Within WC, the (010) surface of Al3PAs2 in Imm2 (17.9 Å film) is found to have a calculated direct gap E_g,dir of 1.442 eV.
Within DFT (r2SCAN), monoclinic Cu4La3SrO10 in Pm is found to have a G-modulus of 65.5 GPa, a Young's modulus E of 169 GPa, a Poisson's ratio of 0.29, a D_calc of 6.86 g cm⁻³, a bulk modulus B of 131 GPa and a universal elastic anisotropy (A_U) of 0.44.
Within DFT (r2SCAN), rhombohedral GaZn3Nb2 in R-3m (remark: metallic, and in good metals electrons carry most of the heat) is found to have a Pugh ratio (K/G) of 1.50, a speed of sound (longitudinal) of 5.96 km/s, a transverse acoustic velocity of 3.54 km/s, a mean sound speed of 3.92 km/s, a T_Debye of 475 K and a minimum lattice thermal conductivity of 1.2 W/m-K.
Within DFT (r2SCAN), tetragonal Ga3Pt4MnSr2 in P-4m2 is found to have a density of states at the Fermi energy of 0.46 per eV per atom.
CaIn2O4 in Fd-3m was studied in DFT (r2SCAN), where its volume equals 14.3 Å³/atom.
orthorhombic Sn2MnCuSe5 in Cmc2_1 was studied in DFT (r2SCAN), where its orbital-resolved DOS at E_F for Cu 3d (eV⁻¹ per Cu atom) equals 0.56, its orbital-resolved DOS at E_F for Mn 3d (eV⁻¹ per Mn atom) equals 0.33, its orbital-resolved DOS at E_F for Sn 5s (eV⁻¹ per Sn atom) equals 0.13, its orbital-resolved DOS at E_F for Sn 5p (eV⁻¹ per Sn atom) equals 0.13 and its orbital-resolved DOS at E_F for Se 4p (eV⁻¹ per Se atom) equals 0.47.
Pm-3m Ti3AlN(110) on Pnma LaRhO3(001) was studied in r2SCAN+rVV10 (remark: this method failed a lab check: work of separation), where its work per unit area to separate the interface into two free surfaces equals 5.29 J/m2.
A (0001) film of MgAg3In3 (about 11 Å thick (on the ordered crystal's own axes), with Sn for the outermost In) was studied in DFT (r2SCAN) (remark: doubtful), where its density of states within about 0.2 eV of the Fermi energy equals 0.601 states/eV per atom.